Computed values

r2SCAN meta-GGA predicts that TiRhZnAl [F4̄3m] has an ωp of 0.53 eV, a root-mean-square Fermi velocity of 1.35 ×10⁵ m/s and a ρλ of 259 ×10⁻¹⁶ Ω m². r2SCAN meta-GGA gives LaMnAuGe2 [I-4m2] an average La Bader charge of 1.54 e, an average Mn Bader charge of 0.65 e, an average Au Bader charge of -0.94 e and an average Ge Bader charge of -0.62 e. r2SCAN+rVV10, from the Fermi surface predicts that Sr₂Au₂Sn [P4/mbm] has a mean plasma energy ħω_p of 4.43 eV. r2SCAN+rVV10 predicts that Sn3SbSe6 [P21/m] has a calculated monolayer band gap of 0.00 eV.